DFT results

Q: What does r2SCAN+rVV10 give for TeO2(101) covered by PtCoO2(11-20) (remark: this method failed a lab check: work of separation)?
A: The interface separation energy is 1.19 J/m2.

Task: estimate the r²SCAN result for Ag2Au8Al3 (Cmmm).
Answer: real dielectric function ε_1(633 nm) -18 and imaginary permittivity ε″ at 633 nm 10

Q: What does r²SCAN give for BaNiAs2 (Fmm2)?
A: The V_zz(Ba) is -6.80 ×10²¹ V/m², the electric field gradient asymmetry η at the barium nucleus is 0.02, the absolute value of eQV_zz/h at the barium nucleus is 38.8 MHz, the highest NQR transition frequency for Ba is 19.4 MHz, the V_zz(Ni) is 0.55 ×10²¹ V/m² and the electric field gradient asymmetry η at the nickel nucleus is 0.81.

Q: What does r2SCAN with HSE06 band edges give for antisite Dy on the Mo sublattice (Dy_Mo) in DyMoO4Cl (C2/m) (remark: further charges may be stable)?
A: The ZPL for capture of a valence-band hole (initial charge state -2) is 1.92 eV and the Franck-Condon shift d_FC for capture of a hole by a center of charge -2 is 1.99 eV.

Task: estimate the r2SCAN+rVV10 result for Pnma Co2Si(001) on R-3m MgCN2(11-20) (remark: this method failed a lab check: work of separation).
Answer: interface separation energy 0.96 J/m2

Task: estimate the HSE06 result for PdIn (Pm-3m) (+1.5% (111) biaxial strain) (remark: doubtful).
Answer: strain-induced change in total energy 3.383 meV atom⁻¹

In the lab, the interface of Si with InSb shows a valence band offset of 0 eV (in size, (110) face, amorphous Si overlayer, photoemission) and a conduction band offset of 0.94 eV (Si's edge is the higher, (110) face, amorphous Si on InSb(110), photoemission).
Task: estimate the r2SCAN+rVV10 with HSE06 band edges result for Si(110) covered by InSb(110).
Answer: valence band offset ΔE_v (positive if lower in the substrate) 0.121 eV and conduction band offset ΔE_c (positive if lower in the substrate) -0.906 eV

Q: What does r2SCAN+rVV10 give for C7H6N4S (P-1)?
A: The splitting of the top two valence bands is 0.03 eV.

Task: estimate the r²SCAN result for Ca2Pd3O8 (R-3m).
Answer: wavenumber of the most intense infrared band 503 1/cm, band strength A of the most intense IR absorption 5340 km/mol, combined IR intensity of all vibrational modes 8456 km/mol and maximum polar-mode LO frequency ω_LO 665 1/cm

Q: What does r²SCAN give for AgZn8Ga2 (C2/m)?
A: The mean Bader basin volume V_Bader of Ag is 18.2 Å3, the mean Bader basin volume V_Bader of Zn is 14.6 Å3 and the mean Bader basin volume V_Bader of Ga is 16.9 Å3.

Q: What does r²SCAN give for ErSF (P4/nmm)?
A: The effective mass of electrons in the (001) plane is 0.30 m0 and the m_e*[001] is 0.92 m0.

Task: estimate the r2SCAN+SOC result for AgAs2 (P21/c) (remark: The undoped crystal's own electrons and holes change the coefficient by 10 μV/K or more up to 10¹⁸ per cm³ at 600 K and up to 10¹⁹ at 900 K, and the second set's often at heavier doping and lower temperature too. Those values, of which some even have their sign reversed, hang on the gap, and on giving electrons and holes the same relaxation time. r2SCAN usually makes a gap too narrow. HSE06 gives these bands a gap of 0.95 eV).
Answer: undoped conductivity σ divided by scattering time τ at 300 K 4e-05 ×10¹⁸ per Ω m s, undoped conductivity σ divided by scattering time τ at 600 K 0.033 ×10¹⁸ per Ω m s and undoped conductivity σ divided by scattering time τ at 900 K 0.45 ×10¹⁸ per Ω m s